Computed values

| Crystal | Symmetry | Case | Theory | Result |
|---|---|---|---|---|
| Dy(OH)2Cl | P21/m | calculated at 300 K | r²SCAN+rVV10 | median group speed of heat-conducting phonon modes 2.4 km/s; thermal-conductivity-weighted median phonon lifetime 9.3 ps |
| ordered Mg0.5Cd0.5Te | P3m1 | In-on-Cd substitution | r²SCAN+rVV10 with HSE06 band edges | N_unpaired (q = +1) 0.00; N_unpaired (q = 0) 1; N_unpaired (q = -1) 0.00 |